Calculations on Sc5As4Se in I4/m, No. 87 with r2SCAN+rVV10 yield a volume of the conventional unit cell (20 atoms) of 405.4 Å³ and a volume per atom of 20.27 Å³. Calculations on Lu3CuO5 in P2_1/c, No. 14 with DFT-r2SCAN yield a conventional cell volume (Z = 8) of 1038 Å³ and a volume per atom of 14.42 Å³. Calculations on Ba4ZnCdAs2Sb2 in Cm, No. 8 with DFT-PBEsol yield a unit-cell volume of 662.1 Å³, a number of formula units Z of 2 and a volume per atom of 33.10 Å³. Calculations on Na4Ga3Ge in Pmm2, No. 25 with DFT-PBEsol yield a volume of the conventional unit cell of 206.5 Å³ and a number of formula units Z of 1. Calculations on ZrRu2Zn in P4/mmm, No. 123 with DFT-r2SCAN yield a conventional cell volume of 60.84 Å³ and a number of atoms in the cell of 4. With MS-PBEl, we obtain for InTaO4 (indium tantalate) in F-43m, No. 216 a volume of the conventional unit cell of 719.2 Å³ and a number of atoms in the cell of 24. Calculations on Ta6NbC7 in Immm, No. 71 with PET-OMAD-S (machine-learned potential) yield a unit cell volume of 306.7 Å³ and a number of atoms in the cell of 28. Calculations on BeAg2GeTe3Se in P1, No. 1 with DFT-PBEsol yield a conventional cell volume of 211.0 Å³ and a number of formula units Z of 1. With DFT-PBEsol, we obtain for TaNb in Pm-3m a unit-cell volume (2 atoms) of 35.17 Å³. With r2SCAN+D3, we obtain for Ba2HfSe4 in Cmce, No. 64 a cell volume V of 861.6 Å³ and a number of formula units Z of 4. Calculations on BaAl2Ge2O8 in P-31c, No. 163 with DFT-r2SCAN yield a unit cell volume of 334.6 Å³ and a number of atoms in the cell of 26. With DFT-r2SCAN, we obtain for Ti2MoPd in P4/mmm, No. 123 a unit cell volume (Z = 1) of 62.51 Å³. With DFT-r2SCAN, we obtain for Y16Rh15As in Fm-3m a unit cell volume (128 atoms) of 2577 Å³. With GAM, we obtain for AgIn6Bi in P4/mmm, No. 123 a unit cell volume of 217.7 Å³ and a number of formula units Z of 1. Calculations on Ba4SrAu2S7O in Cm with DFT-r2SCAN yield a cell volume of 795.9 Å³ and a number of formula units Z of 2. With MACE-MPA-0 (machine-learned potential), we obtain for FeGe2 (iron digermanide) in Fmmm, No. 69 a unit cell volume (Z = 8) of 351.3 Å³. Calculations on CuBeAlSi2S7 in P3_1, No. 144 with DFT-r2SCAN yield a conventional cell volume (Z = 3) of 767.5 Å³. Calculations on YCo3Ni2 in P6/mmm, No. 191 with DFT-r2SCAN yield a volume of the unit cell of 81.84 Å³ and a number of formula units Z of 1. Calculations on Ho4Te3S4 in C2/m, No. 12 with r2SCAN+rVV10 yield a volume of the unit cell of 591.1 Å³ and a number of formula units Z of 2. Calculations on WMoO6 in Cmm2, No. 35 with DFT-PBEsol yield a unit cell volume of 444.4 Å³ and a number of formula units Z of 4. With DFT-r2SCAN, we obtain for monoclinic Nb12WO33 a cell volume of 1277 Å³ and a number of formula units Z of 2. Calculations on KV2Br5Cl in Cm, No. 8 with SevenNet-0 (machine-learned potential) yield a unit cell volume (Z = 2) of 571.5 Å³. Calculations on KNaZrCl6 in I-4, No. 82 with DFT-PBEsol yield a conventional cell volume of 482.6 Å³ and a number of atoms in the cell of 18. With r2SCAN+U, we obtain for CsMn2V2O7Cl in Pma2, No. 28 a unit cell volume (26 atoms) of 439.4 Å³.